We ran PBEsol on MnCoP (Pnma, No. 62) and found that its volume of the unit cell is 130.0 Å³, its number of atoms in the cell is 12 and its volume per atom is 10.83 Å³.
We ran MACE-MPA-0+D3(BJ) (machine-learned potential) on GaS (P-6m2) and found that its volume of the unit cell is 176.4 Å³, its number of formula units Z is 4 and its volume per atom is 22.06 Å³.
When InGa₂Al (P4/mmm, No. 123) is calculated with WC, the volume of the unit cell is 77.86 Å³ and the number of formula units Z is 1.
When MoS₂Cl₃ (P-1, No. 2) is calculated with r2SCAN+U+rVV10, the volume of the unit cell (Z = 2) is 272.4 Å³ and the volume per atom is 22.70 Å³.
We ran rev-vdW-DF2 on cubic Laves phase HfCo₂ and found that its volume of the unit cell (Z = 8) is 315.8 Å³ and its volume per atom is 13.16 Å³.
When Pd₄Te (Fdd2, No. 43) is calculated with PBEsol, the volume of the unit cell (40 atoms) is 641.3 Å³.
We ran r2SCAN on CsK₆GaAs₂ (C2/m, No. 12) and found that its volume of the unit cell (40 atoms) is 2210 Å³.
We ran HSE06 on NdZnSbO (P4/nmm, No. 129) and found that its volume of the unit cell (Z = 2) is 167.0 Å³.
We ran PET-MAD-S 1.6+D3(BJ) (machine-learned potential) on C6H2Cl4 (P21/c) (remark: doubtful: it relaxed to a cell whose proportions differ from the given one's by over 8%) and found that its volume of the unit cell is 382.9 Å³ and its number of formula units Z is 2.
We ran MACE-MPA-0 (machine-learned potential) on Ta₂MoN₃ (P-62m, No. 189) and found that its volume of the unit cell is 65.97 Å³, its number of formula units Z is 1 and its volume per atom is 10.99 Å³.
When HfZrAg₁₀ (I4/mmm, No. 139) is calculated with PBEsol, the volume of the unit cell (24 atoms) is 417.0 Å³.
When Co₆NiRuSi₁₆ (Fm-3m, No. 225) is calculated with GFN1-xTB (tight binding), the volume of the unit cell (96 atoms) is 1358 Å³.
We ran SCAN on tetragonal CsAuBr₃ perovskite (I4/mmm, No. 139) and found that its volume of the unit cell (Z = 4) is 689.0 Å³.
When K4AgBr6 (P4/mnc) is calculated with r2SCAN+rVV10, the volume of the unit cell (22 atoms) is 662.0 Å³.
We ran r2SCAN+rVV10 on CuNiSn₄ (R-3m, No. 166) and found that its volume of the unit cell (hexagonal axes, 18 atoms) is 373.4 Å³.
When Heusler Co₂TiSn is calculated with r2SCAN, the volume of the unit cell (Z = 4) is 222.1 Å³ and the volume per atom is 13.88 Å³.
We ran BEEF-vdW on SbH (Aem2) (remark: doubtful: it relaxed to a cell whose proportions differ from the given one's by over 8%) and found that its volume of the unit cell (8 atoms) is 205.5 Å³ and its volume per atom is 25.69 Å³.
When BaFe2Al9 (P6/mmm) is calculated with r2SCAN, the volume of the unit cell is 217.1 Å³ and the number of formula units Z is 1.
We ran PBE on TiMo2 (Fmmm) and found that its volume of the unit cell (Z = 4) is 191.0 Å³.
When InAl₂Sb₂As (P3m1, No. 156) is calculated with PBEsol, the volume of the unit cell is 173.4 Å³ and the number of atoms in the cell is 6.
When Ta₂CTe₂ (P-3m1, No. 164) is calculated with LDA, the volume of the unit cell is 93.40 Å³ and the number of formula units Z is 1.
When PrAuO₃ (R-3c, No. 167) is calculated with SevenNet-0 (machine-learned potential), the volume of the unit cell (hexagonal axes) is 416.1 Å³ and the number of formula units Z is 6.
When MgCdSe₂ (P-4m2, No. 115) is calculated with r2SCAN, the volume of the unit cell is 110.1 Å³, the number of formula units Z is 1 and the volume per atom is 27.52 Å³.
We ran r2SCAN on NaAlF₄ (C2, No. 5) and found that its volume of the unit cell is 479.5 Å³ and its number of formula units Z is 6.